Calculated properties

Formula; Symmetry; System; Functional; Remark; Result; experiment
monoclinic Cd2Zn2TeSe3; C2; -; r2SCAN + spin-orbit coupling; -; "intrinsic carrier concentration at 600 K 1.4e+14 cm⁻³; intrinsic carrier concentration at 900 K 1.4e+16 cm⁻³"; -
orthorhombic Y4C5; Pbam; -; r2SCAN; "In frozen waves, with the same functional and other k-points, the mode nearest to the one at 155i cm⁻¹ lies at 142i, so that frequency is doubtful; In frozen waves, with the same functional and other k-points, the mode nearest to the one at 125i cm⁻¹ lies at 142i, so that frequency is doubtful"; "% change in a per 1% change in cell volume 0.37; axial strain εb (%) at a volume strain of 1% 0.26; percent c-axis strain at 1% volumetric strain 0.37"; -
orthorhombic CIF3 (trifluoroiodomethane); Cmce; -; r2SCAN+rVV10; -; computed Eg 3.72 eV; -
monoclinic Ta2MoWSi2C6; Cm; -; PET-OMAD-S (machine-learned potential); -; formation energy per atom 0.22 eV per atom; -
monoclinic HgB12H12; C2/c; -; r2SCAN shifted to the HSE06 gap; -; "long-wavelength limit of the optical refractive index n∞ 1.93; clamped-ion dielectric permittivity ε(∞) 3.72; RI at 589 nm 1.99; long-wavelength birefringence 0.243; birefringence value (Δn) at λ = 589 nm 0.303; Abbe number 19"; -
rhombohedral La8AsP3S4; R-3m; -; r2SCAN+rVV10; -; "imaginary part of the dielectric constant due to interband transitions at 3 eV 5.4; imaginary part of the dielectric constant due to interband transitions at 5 eV 6.9"; -
triclinic ZnSb2F12 (zinc hexafluoroantimonate); P-1; -; r2SCAN and r2SCAN+rVV10; -; highest polar LO phonon frequency 724 cm^-1; -
AgGa2AsSe2; I-4m2; C on As's site, in the growth that favours it most; r2SCAN+rVV10 with HSE06 band edges; -; ΔHf (EF = E_VBM + Eg/2) 2.03 eV; -
Sm2Mo2C3; C2/m; -; r2SCAN; -; "number of 5d electrons per samarium atom in filled states 2.1; number of 4d electrons per molybdenum atom in filled states 5.0; occupied Mo 4d band center relative to the Fermi level -3.32 eV; number of 2p electrons per carbon atom in filled states 3.1; occupied C 2p band center relative to the Fermi level -3.61 eV"; -
triclinic Ba5V5O14; P1; -; r2SCAN+U; -; total magnetic moment per atom 0.29 Bohr magnetons per atom; -
hexagonal GeTe (germanium telluride); P63mc; -; HSE06, on the structure from r2SCAN+rVV10; -; ion-clamped dielectric constant from the HSE06 hybrid functional 15.86; GeTe (R3m): electronic permittivity = 36 (295 K)
tetragonal Al5PSb4; I-4; V(P)× defect, relative to the pure elements, supercell of 40 atoms; SevenNet-0 (machine-learned potential); doubtful: the cell's symmetry or starting geometry may have kept it from a lower structure; defect formation energy 2.64 eV; -
orthorhombic KLiMoO4·H2O; Pbca; -; r2SCAN; -; average electron effective mass 15.00 m_0; -
Sc3Pd2; P4/mbm; -; r2SCAN; metallic, and in good metals electrons carry most of the heat; "ratio of bulk to shear moduli (K/G) 6.03; speed of longitudinal sound waves 4.56 km s⁻¹; transverse sound velocity 1.68 km s⁻¹; mean sound speed 1.91 km s⁻¹; ΘD 210 K; κ_min 0.60 W/mK"; -
monoclinic Al7BN8; Cm; -; r2SCAN; -; "one-dimensional r.m.s. amplitude of vibration of aluminum atoms at 0 K 0.041 angstrom; one-dimensional r.m.s. amplitude of vibration of boron atoms at 0 K 0.055 angstrom; one-dimensional r.m.s. amplitude of vibration of nitrogen atoms at 0 K 0.047 angstrom"; -
rhombohedral SrLaON; R3m; -; r2SCAN; -; "rms displacement of Sr along c at 298 K 0.078 angstrom; rms thermal displacement of Sr atoms normal to the c axis at 298 K 0.085 angstrom; rms displacement of La along c at 298 K 0.076 angstrom; rms thermal displacement of La atoms normal to the c axis at 298 K 0.072 angstrom; rms displacement of O along c at 298 K 0.095 angstrom; rms thermal displacement of O atoms normal to the c axis at 298 K 0.102 angstrom"; -
tetragonal PdIn2; I4/mcm; -; PET-MAD-S 1.6 (machine-learned potential); -; "C44 20.54 GPa; νH 0.370; vL (polycrystal) 3.263 km s⁻¹; polycrystalline transverse sound velocity 1.482 km s⁻¹; Debye temperature derived from elastic moduli 182.0 K"; -
LiCr5Si8O24; C2; -; r2SCAN+U+rVV10; -; computed Eg 1.08 eV; -
Hf4FeP; P4/mcc; -; r2SCAN; -; "volume scaling exponent of the magnetic moment 1.68; bulk modulus under hydrostatic loading 137 GPa"; -
δ-NbN(100)/ZnO(10-10) junction; -; -; r2SCAN+rVV10; this method failed a lab check: work of separation; work per unit area to separate the interface into two free surfaces 1.57 J/m^2; -
monoclinic K3MnCl6; P21/c; -; r2SCAN+U+rVV10; -; "Nv at 300 K 7.9e+20 cm⁻³; ΔE to next VB (same spin) 0.00 eV; separation of the valence-band edges of the two spin channels 0.58 eV"; -
AgCuZnSiTe4; I-4; -; HSE06+D3; -; total magnetic moment per atom 0.00 Bohr magnetons per atom; -
triclinic AgGaGeS4 (AGGS); P1; -; r2SCAN; -; "single-crystal elastic constant C44 9.6 GPa; single-crystal elastic constant C55 18.2 GPa; single-crystal elastic constant C66 15.3 GPa; single-crystal elastic constant C14 -0.6 GPa; single-crystal elastic constant C15 1.8 GPa; single-crystal elastic constant C16 -0.4 GPa"; -
hexagonal Ba3Fe2PtO9; P63mc; -; r2SCAN+U shifted to the HSE06 gap; -; "long-wavelength limit of the optical refractive index n∞ 3.08; clamped-ion dielectric permittivity ε(∞) 9.48; RI at 589 nm 2.45; long-wavelength birefringence 0.213; birefringence value (Δn) at λ = 589 nm 0.039; direct optical absorption onset E_onset at 1 μm⁻¹ 0.95 eV"; -
LaCeO2Br2; P4mm; -; r2SCAN+rVV10; -; "electron DOS effective mass 3.4 m_0; effective density of states in the conduction band at 300 K 1.6e+20 cm⁻³; energy separation to the next conduction band of the same spin 0.04 eV; mh* (DOS) 20 m_0; Nv at 300 K 2.3e+21 cm⁻³; ΔE to next VB (same spin) 2.93 eV"; -
cubic Ba2TlTaO6; Fm-3m; ε_[001] = +0.8%, uniaxial; r2SCAN; -; frequency of the lowest Γ-point optical mode (negative values denote imaginary frequencies) -91.66 cm^-1; -
Ba2SrSc2O6; I4/mmm; -; r2SCAN; -; "average phonon frequency of the Ba atoms 102 cm^-1; average phonon frequency of the Sr atoms 144 cm^-1; average phonon frequency of the Sc atoms 310 cm^-1; average phonon frequency of the O atoms 345 cm^-1"; -
hexagonal CsGdTeSe; P63mc; -; r2SCAN+rVV10; -; "magnitude of the Gd quadrupole coupling constant 84.9 MHz; highest Gd NQR frequency 42.5 MHz; principal EFG component Vzz at the Te site 1.32 ×10²¹ V/m²; electric field gradient asymmetry η at the tellurium nucleus 0.02; principal EFG component Vzz at the Se site -1.09 ×10²¹ V/m²; electric field gradient asymmetry η at the selenium nucleus 0.04"; -
CsRbPdSe2; Imm2; -; r2SCAN+rVV10; -; "number of 5p electrons per cesium atom in filled states 6.0; band center ε_5p − E_VBM of occupied Cs states -8.70 eV; number of 4p electrons per rubidium atom in filled states 6.0; band center ε_4p − E_VBM of occupied Rb states -11.50 eV; number of 4d electrons per palladium atom in filled states 9.1; band center ε_4d − E_VBM of occupied Pd states -2.33 eV"; -
cubic Zn4P6N12S; I-43m; H(i) defect; r2SCAN with HSE06 band edges; -; "(+/-) CTL above the VBM 3.77 eV; (+/-) CTL below the CBM 2.06 eV"; -
CuMg2GaSe4; I-42m; Ho on Cu's site, in the growth that favours it most; r2SCAN with HSE06 band edges; further charges may be stable; "E_f(q = +2, EF = E_VBM) -0.25 eV; E_f(q = 0, EF = E_VBM) 3.22 eV; E_f(q = -1, EF = E_VBM) 6.02 eV; E_f(q = -2, EF = E_VBM) 8.36 eV"; -
orthorhombic Hf2RhIr; Pmmn; -; r2SCAN; -; "closest Hf–Rh contact distance 2.74 angstrom; closest Hf–Ir contact distance 2.79 angstrom"; -